First-principles data

Zr5BN4 (#166) / r2SCAN / unit cell volume (hexagonal axes, 30 atoms) 377.4 Å³ / volume per atom 12.58 Å³
Mg3ZrO5 (#7) / r2SCAN / unit cell volume 763.9 Å³ / number of formula units Z 8
rhenium tetraboride (#71) / MACE-MPA-0 (machine-learned potential) / unit cell volume 84.38 Å³ / number of atoms in the cell 10
Ba4AsP11 (P1) / r2SCAN / unit cell volume (16 atoms) 412.1 Å³
MgCdHgZnTe4 (Pm) / r2SCAN-L / unit cell volume (8 atoms) 266.6 Å³
ordered Ge0.25Sn0.25Si0.5O2 (#10) / rigid-ion Morse (force field) / unit cell volume 113.4 Å³ / number of atoms in the cell 12 / volume per atom 9.449 Å³
Ir2NiPt2 (#166) / PBEsol / unit cell volume (hexagonal axes, Z = 3) 207.4 Å³
LiAgO2 (#12) / r2SCAN / unit cell volume 86.48 Å³ / number of atoms in the cell 8 / volume per atom 10.81 Å³
ZrMn4Si2 (#136) / PBE / unit cell volume (Z = 2) 180.0 Å³
BeCu2SnSeS3 (#1) / SevenNet-0 (machine-learned potential) / unit cell volume 155.9 Å³ / number of atoms in the cell 8 / volume per atom 19.48 Å³
Ba5As2OSe (#123) / HSE06 / unit cell volume (Z = 1) 310.4 Å³ / volume per atom 34.49 Å³
Mg3InGe8 (#166) / HISS / unit cell volume (hexagonal axes, Z = 3) 771.6 Å³
ScZr4N4 (#87) / PET-MAD-S 1.6 (machine-learned potential) / unit cell volume 241.4 Å³ / number of atoms in the cell 18 / volume per atom 13.41 Å³
Sr4GeSeI2 (#10) / PBEsol / unit cell volume 281.3 Å³ / number of atoms in the cell 8
Sr16Co7ScNb8O48 (#225) / HSE06 / unit cell volume (Z = 4) 3776 Å³ / volume per atom 11.80 Å³
anduoite (ruthenium diarsenide) / LDA / unit cell volume 98.06 Å³ / number of atoms in the cell 6 / volume per atom 16.34 Å³
PSeBr (#160) / PET-OMat-S+D3(BJ) (machine-learned potential) / unit cell volume (hexagonal axes, 9 atoms) 214.5 Å³ / volume per atom 23.84 Å³
Bi4AsTe4Br (#12) / r2SCAN+rVV10 / unit cell volume (Z = 2) 668.1 Å³ / volume per atom 33.41 Å³
manganese (#229) / PBE (remark: not the ground state) / unit cell volume (2 atoms) 21.90 Å³
CrCo (#123) / PBE / unit cell volume (2 atoms) 21.68 Å³
In5AgSeS7 (R3m) / r2SCAN / unit cell volume (hexagonal axes) 985.2 Å³ / number of atoms in the cell 42
Co2B3 (#194) / r2SCAN / unit cell volume (Z = 2) 79.37 Å³
La2Pt6Al (#164) / r2SCAN / unit cell volume (Z = 1) 171.1 Å³
scandium(III) telluride (#12) / r2SCAN+rVV10 / unit cell volume (20 atoms) 593.4 Å³
Ga2AlP3 (#8) / SevenNet-0 (machine-learned potential) / unit cell volume (24 atoms) 501.0 Å³ / volume per atom 20.88 Å³
Cd4ZnS4Te (C2) / PBEsol / unit cell volume 504.9 Å³ / number of formula units Z 2
La4CuZn (P4/mmm) / HSE03 / unit cell volume (6 atoms) 184.2 Å³ / volume per atom 30.69 Å³
Cu2CdSnSe2S2 (#42) / PBEsol / unit cell volume (32 atoms) 713.0 Å³
CsTh2As2P (P-3m1) / r2SCAN / unit cell volume 194.3 Å³ / number of formula units Z 1 / volume per atom 32.38 Å³
CrNi14Sb (P4/mmm) / r2SCAN / unit cell volume 179.5 Å³ / number of formula units Z 1 / volume per atom 11.22 Å³
strontium perchlorate (#2) / r2SCAN / unit cell volume (Z = 1) 140.4 Å³ / volume per atom 12.76 Å³
Mn2Au6Al (#136) / r2SCAN / unit cell volume (18 atoms) 299.9 Å³ / volume per atom 16.66 Å³